crystal, space group, case, theory, magnetization M [μB/atom]
HfN6, P63/m, -, r²SCAN, 0.00
TlPt2Se3, P-3m1, -, r²SCAN+rVV10, 0.00
CaRhIn5, P4/mmm, -, r²SCAN, 0.00
Cd4OF6, P-43m, -, r²SCAN, 0.00
Sr2CuO2F2, I4/mmm, -, r²SCAN, 0.00
rhombohedral yttrium oxyfluoride, R-3m, -, r²SCAN, 0.00
K3Rh(OH)6, R-3c, -, r²SCAN+rVV10, 0.00
KCo2As2, I4/mmm, -, PBEsol, 0.00
Ti3O2F5, Immm, -, r²SCAN, 0.00
Y2Au4InSn, R-3m, -, r²SCAN, 0.00
Si2SbH, Pnma, -, r²SCAN+D4, 0.00
Na2LiScO2(N3)2, Cm, -, r²SCANh, 0.00
GaTeCl, P63mc, -, r²SCAN+rVV10, 0.00
La3TiAl2O9, P4/mmm, +2% biaxial strain in the (001) plane, r²SCAN, 0.05
Sr2MnFeO6, Fm-3m, -, r²SCAN+U, 0.75
Li3Ni4CrO8, C2/m, -, r²SCAN, 0.31